Simulation summary

When ordered Zr₀.₅Ti₀.₅In₀.₅Al₀.₅ (space group #99) is calculated with r2SCAN, the electric field gradient V_zz at Zr is 3.45 ×10²¹ V/m², the EFG asymmetry (Zr) is 0.00, the unsigned quadrupole coupling constant (QCC) of Zr is 14.7 MHz, the highest Zr NQR frequency is 4.41 MHz, the electric field gradient V_zz at Ti is 2.90 ×10²¹ V/m² and the EFG asymmetry (Ti) is 0.00. We ran r2SCAN on CaInGaF₆ (space group #149) and found that its electric field gradient V_zz at F is 8.28 ×10²¹ V/m² and its EFG asymmetry (F) is 0.26. We ran r2SCAN on Ta₄NbGe₃ (space group #140) and found that its electric field gradient V_zz at Ta is -5.42 ×10²¹ V/m², its EFG asymmetry (Ta) is 0.07, its unsigned quadrupole coupling constant (QCC) of Ta is 416 MHz, its highest Ta NQR frequency is 89.0 MHz, its electric field gradient V_zz at Nb is -2.81 ×10²¹ V/m² and its EFG asymmetry (Nb) is 0.00. We ran r2SCAN on Tl₂MgRh₃F₁₂ (space group #166) and found that its electric field gradient V_zz at Rh is 4.68 ×10²¹ V/m² and its EFG asymmetry (Rh) is 0.01. When Mg₂Ga₇Al₂ (space group #2) is calculated with r2SCAN, the electric field gradient V_zz at Mg is 1.05 ×10²¹ V/m², the EFG asymmetry (Mg) is 0.89, the unsigned quadrupole coupling constant (QCC) of Mg is 5.05 MHz, the highest Mg NQR frequency is 1.36 MHz, the electric field gradient V_zz at Al is 0.89 ×10²¹ V/m² and the EFG asymmetry (Al) is 0.72. We ran r2SCAN on Zr₄AlC₂Bi (space group #187) and found that its electric field gradient V_zz at Al is -5.62 ×10²¹ V/m², its EFG asymmetry (Al) is 0.00, its unsigned quadrupole coupling constant (QCC) of Al is 19.9 MHz, its highest Al NQR frequency is 5.98 MHz, its electric field gradient V_zz at C is 0.18 ×10²¹ V/m² and its EFG asymmetry (C) is 0.00. When TmRh₃B₂ (space group #191) is calculated with r2SCAN, the electric field gradient V_zz at Rh is 7.07 ×10²¹ V/m², the EFG asymmetry (Rh) is 0.79, the electric field gradient V_zz at B is -0.47 ×10²¹ V/m², the EFG asymmetry (B) is 0.00, the unsigned quadrupole coupling constant (QCC) of B is 0.457 MHz and the highest B NQR frequency is 0.228 MHz. We ran r2SCAN on Cs₂RbOsO₄ (space group #5) and found that its electric field gradient V_zz at Rb is -1.62 ×10²¹ V/m², its EFG asymmetry (Rb) is 0.01, its unsigned quadrupole coupling constant (QCC) of Rb is 5.23 MHz and its highest Rb NQR frequency is 2.62 MHz. We ran r2SCAN on Rb2Al2Si3O10 (space group Fdd2) and found that its electric field gradient V_zz at Rb is 3.02 ×10²¹ V/m², its EFG asymmetry (Rb) is 0.65, its unsigned quadrupole coupling constant (QCC) of Rb is 9.73 MHz, its highest Rb NQR frequency is 5.20 MHz, its electric field gradient V_zz at Al is -0.47 ×10²¹ V/m² and its EFG asymmetry (Al) is 0.84. When Ti₅Si₃C (space group #193) is calculated with r2SCAN, the electric field gradient V_zz at Si is -4.06 ×10²¹ V/m², the EFG asymmetry (Si) is 0.93, the electric field gradient V_zz at C is 0.29 ×10²¹ V/m² and the EFG asymmetry (C) is 0.00. When SrRhAs (space group #109) is calculated with r2SCAN, the electric field gradient V_zz at Sr is -1.63 ×10²¹ V/m², the EFG asymmetry (Sr) is 0.08, the unsigned quadrupole coupling constant (QCC) of Sr is 12.0 MHz, the highest Sr NQR frequency is 2.00 MHz, the electric field gradient V_zz at Rh is -5.15 ×10²¹ V/m² and the EFG asymmetry (Rh) is 0.11. We ran r2SCAN on Mg₂Ag₇Sn₂ (space group #12) and found that its electric field gradient V_zz at Mg is 1.19 ×10²¹ V/m², its EFG asymmetry (Mg) is 0.57, its unsigned quadrupole coupling constant (QCC) of Mg is 5.75 MHz, its highest Mg NQR frequency is 1.63 MHz, its electric field gradient V_zz at Sn is 7.08 ×10²¹ V/m² and its EFG asymmetry (Sn) is 0.23. We ran r2SCAN+rVV10 on BaCe₂Se₃ (space group #164) and found that its electric field gradient V_zz at Ba is -5.03 ×10²¹ V/m², its EFG asymmetry (Ba) is 0.00, its unsigned quadrupole coupling constant (QCC) of Ba is 28.7 MHz and its highest Ba NQR frequency is 14.4 MHz. When Ca₂CdCl₆ (space group #12) is calculated with r2SCAN+rVV10, the electric field gradient V_zz at Ca is 1.25 ×10²¹ V/m², the EFG asymmetry (Ca) is 0.10, the unsigned quadrupole coupling constant (QCC) of Ca is 1.24 MHz, the highest Ca NQR frequency is 0.265 MHz, the electric field gradient V_zz at Cd is 3.12 ×10²¹ V/m² and the EFG asymmetry (Cd) is 0.16. We ran r2SCAN on CaAg6Sn6 (space group Immm) and found that its electric field gradient V_zz at Ca is 0.55 ×10²¹ V/m², its EFG asymmetry (Ca) is 0.44, its unsigned quadrupole coupling constant (QCC) of Ca is 0.545 MHz and its highest Ca NQR frequency is 0.115 MHz. When CaCu₂Zn₁₀ (space group #69) is calculated with r2SCAN, the electric field gradient V_zz at Ca is -0.75 ×10²¹ V/m², the EFG asymmetry (Ca) is 0.31, the unsigned quadrupole coupling constant (QCC) of Ca is 0.743 MHz, the highest Ca NQR frequency is 0.158 MHz, the electric field gradient V_zz at Cu is -1.94 ×10²¹ V/m² and the EFG asymmetry (Cu) is 0.13. We ran r2SCAN on Ni₆AuZnN₂ (space group #225) and found that its electric field gradient V_zz at N is 0.00 ×10²¹ V/m². When LaTaN3 (space group C2/m) is calculated with r2SCAN, the electric field gradient V_zz at La is 24.5 ×10²¹ V/m², the EFG asymmetry (La) is 0.10, the unsigned quadrupole coupling constant (QCC) of La is 122 MHz, the highest La NQR frequency is 26.1 MHz, the electric field gradient V_zz at Ta is 11.7 ×10²¹ V/m² and the EFG asymmetry (Ta) is 0.45. When Al₃BC₃ (space group #194) is calculated with r2SCAN, the electric field gradient V_zz at B is -4.25 ×10²¹ V/m², the EFG asymmetry (B) is 0.00, the unsigned quadrupole coupling constant (QCC) of B is 4.17 MHz and the highest B NQR frequency is 2.08 MHz. We ran r2SCAN on Lu₅Si₃B (space group #193) and found that its electric field gradient V_zz at Si is 3.32 ×10²¹ V/m², its EFG asymmetry (Si) is 0.31, its electric field gradient V_zz at B is 0.63 ×10²¹ V/m², its EFG asymmetry (B) is 0.00, its unsigned quadrupole coupling constant (QCC) of B is 0.618 MHz and its highest B NQR frequency is 0.309 MHz. When C₁₀H₁₆N₂O₄ (space group #14) is calculated with r2SCAN+rVV10, the electric field gradient V_zz at N is -8.98 ×10²¹ V/m², the EFG asymmetry (N) is 0.47, the unsigned quadrupole coupling constant (QCC) of N is 4.44 MHz and the highest N NQR frequency is 3.85 MHz. When Y2Ir3Pd2B4 (space group Fmmm) is calculated with r2SCAN, the electric field gradient V_zz at Y is 7.23 ×10²¹ V/m², the EFG asymmetry (Y) is 0.04, the electric field gradient V_zz at Pd is 4.17 ×10²¹ V/m², the EFG asymmetry (Pd) is 0.51, the unsigned quadrupole coupling constant (QCC) of Pd is 66.5 MHz and the highest Pd NQR frequency is 19.1 MHz. We ran r2SCAN on Tl₃Zn₂PdF₉ (space group #164) and found that its electric field gradient V_zz at Zn is 0.142 ×10²¹ V/m², its EFG asymmetry (Zn) is 0.33, its unsigned quadrupole coupling constant (QCC) of Zn is 0.420 MHz and its highest Zn NQR frequency is 0.123 MHz. When KMnNpO₆ (space group #149) is calculated with r2SCAN+U, the electric field gradient V_zz at K is -2.19 ×10²¹ V/m², the EFG asymmetry (K) is 0.00, the unsigned quadrupole coupling constant (QCC) of K is 3.19 MHz, the highest K NQR frequency is 1.60 MHz, the electric field gradient V_zz at Mn is -0.32 ×10²¹ V/m² and the EFG asymmetry (Mn) is 0.00.